r²SCAN+D3(BJ)-ATM gives La6InSn2 in P-62m a unit-cell volume of 300.8 Å³ and a number of atoms in the cell of 9. DFT-r2SCAN predicts that cubic Zr3Pt3Sb4 in No. 220 has a unit-cell volume (40 atoms) of 842.8 Å³ and a volume per atom of 21.07 Å³.